* fcc tin: DFT (r2SCAN) CIE L* 94, colour parameter a* -4, CIELAB b* 1, colour coordinate C* (CIELAB) 4
* Ti3Fe2Sn3 (P-62m): DFT (r2SCAN) Fermi-level DOS projected onto Ti 3d orbitals (per eV per Ti atom) 0.44, Fermi-level DOS projected onto Fe 3d orbitals (per eV per Fe atom) 0.39, Fermi-level DOS projected onto Sn 5s orbitals (per eV per Sn atom) 0.023, Fermi-level DOS projected onto Sn 5p orbitals (per eV per Sn atom) 0.12
* BaRhPdSn2 (P4/nmm): PBEsol+SOC room-temperature resistivity 28 uOhm cm
* CaSb2F12 (P-1), holes: r2SCAN+SOC (remark: The holes are so heavy that they may hop rather than move in bands, which the calculation assumes) S at carrier concentration 1e+18 cm⁻³ and T = 900 K 956 μV K⁻¹, S at carrier concentration 1e+19 cm⁻³ and T = 900 K 758 μV K⁻¹, S at carrier concentration 1e+20 cm⁻³ and T = 900 K 560 μV K⁻¹, S at carrier concentration 1e+21 cm⁻³ and T = 900 K 361 μV K⁻¹
* half-Heusler ScAuSn (F-43m, No. 216): DFT (r2SCAN) enthalpy of formation -0.9 eV per atom
* BaZrWN4 (P21/m, No. 11): DFT (r2SCAN) VB1–VB2 splitting 0.35 eV
* ordered W0.25Mo0.75S2 (P-6m2, No. 187): DFT (r2SCAN) calculated direct band gap 1.602 eV
* Pt(111) on a ZnSb2O6(100) substrate: r2SCAN+rVV10 shortest nearest-neighbour distance across the interface 2.01 Å, dipole potential step across the interface -1.27 eV
* chalcopyrite-type CuPN2, O substitutional on N (O_N): DD-RSH-CAM charge-state transition level (+1/-1) referenced to the VBM 2.81 eV, charge-state transition level (+1/-1) under the CBM 1.32 eV
* copper(I) tetrafluoroborate (P21/c, No. 14): DFT (r2SCAN) stiffness matrix element C44 10.4 GPa, stiffness matrix element C55 10.4 GPa, stiffness matrix element C66 15.1 GPa, stiffness matrix element C15 -3.6 GPa, stiffness matrix element C25 1.2 GPa, stiffness matrix element C35 -11.8 GPa
* Ru2FeAl (Fm-3m, No. 225), double counting: fixed, kelvin: 600: r2SCAN+DMFT at 600 K with a fixed double counting DMFT magnetic-ion character of the band-edge states (lesser of the two edge values, 0 if there is no gap or a broad band defines it) 0.00 %
* KCl(001)/Rh(001) interface: r2SCAN+rVV10 (remark: this method failed a lab check: a work of adhesion's change between two substrates) ideal work of separation (W_sep) 0.590 J m-2, interfacial work of adhesion (bounded above by 2γ of the metal) 0.594 J m-2, contact angle (CA) 144 degrees
* La3AuSnS7 (P63), electrons: r2SCAN+SOC S at carrier concentration 1e+18 cm⁻³ and T = 600 K -703 μV K⁻¹, S at carrier concentration 1e+19 cm⁻³ and T = 600 K -505 μV K⁻¹, S at carrier concentration 1e+20 cm⁻³ and T = 600 K -307 μV K⁻¹, S at carrier concentration 1e+21 cm⁻³ and T = 600 K -112 μV K⁻¹
* Mn2CoPtN (P4/mmm, No. 123): DFT (r2SCAN) DOS at the Fermi level (SOC included) 0.37 per eV per atom, cohesive energy including spin-orbit coupling 4.67 eV per atom
* Pd8Te (I4/mmm), +2% uniaxial strain along [001], other dimensions held: DFT-PBEsol wavenumber of the lowest-lying optical phonon at the Brillouin zone centre (negative if imaginary) 66.46 cm⁻¹
* BaRhBi (C2/m): DFT (r2SCAN) bulk modulus K 40 GPa
* Ti2GeSi (P21/m, No. 11): r2SCAN+DMFT at 600 K with a fixed double counting, paramagnetic band gap of the paramagnetic state from DMFT 0.0 eV, DMFT mass enhancement 1.16, γ_DMFT per f.u. 2.2 mJ/(mol K²), largest unscreened (instantaneous) local moment along one axis within DMFT 1.62 Bohr magnetons, largest screened local moment along one axis from paramagnetic DMFT 0.09 Bohr magnetons
* K2UZr2S6 (C2/m): r2SCAN+rVV10 volume per atom 25 Å3/atom
* Ba3Sn2O7 (I4/mmm): hybrid DFT (HSE06) calculated direct band gap 3.95 eV
* LiCd2AlTe4 (I-4): r2SCAN+rVV10 mean Bader charge on lithium atoms 0.87 e, mean Bader charge on cadmium atoms 0.61 e, mean Bader charge on aluminum atoms 2.02 e, mean Bader charge on tellurium atoms -1.03 e
* Nb3SBr7 (P3m1, No. 156): r2SCAN and r2SCAN+rVV10 highest linear electro-optical (Pockels) coefficient 25.1 pm/V, maximum electro-optic figure of merit n³r 273 pm/V, maximum electro-optic figure of merit n³r/ε (ε along the field) 52.8 pm/V
* YAuGa (P-6m2): DFT (r2SCAN) enthalpy of formation -0.9 eV per atom
* TbMn2Si2 (I4/mmm), (103) surface: DFT (r2SCAN) surface energy per unit area 1.5 J m-2
* CdHgZnTe3 (P3m1, No. 156): PET-MAD-S 1.6 (machine-learned potential) bulk modulus K 41 GPa